Calculated properties

We ran r2SCAN meta-GGA on Al4SrS7 [Pmn21, No. 31] (absolute temperature 300 K) and found that its phonon frequency below which 50% of the heat is carried is 74 cm-1 and its phonon frequency below which 90% of the heat is carried is 361 cm-1.